HSE06, as a correction to r2SCAN+rVV10 run on (110)-oriented stannite-type InZn2CuS4 surface finished: ionization energy of the lowest-energy surface (HSE06) = 6.13 eV, surface electron affinity χ calculated with HSE06 = 3.93 eV